We ran HISS on ZnMg3Se3Te (Pm, no. 6) and found that its unit cell volume (8 atoms) is 215.3 Å³.